Computed values

| Formula | Space group | Functional | V/N [A^3/atom] |
|---|---|---|---|
| MoTa$_{5}$ | Cmmm, orthorhombic | r2SCAN | 17.6 |
| Hf$_{2}$Si$_{3}$Bi$_{2}$ | Cmcm, orthorhombic | r²SCAN+rVV10 | 20.6 |
| MgMn2Rh2P4 | Cmcm | r²SCAN+rVV10 | 15.1 |
| ZnCu$_{2}$TeO$_{6}$ | C2/c, monoclinic | r²SCAN+U | 12.6 |